Simulation summary

RbAgSb2Te4 in R-3m; r2SCAN+rVV10; static dielectric constant ε0 73
ordered Ga0.5Al0.5N in P3m1; r2SCAN; static dielectric constant ε0 9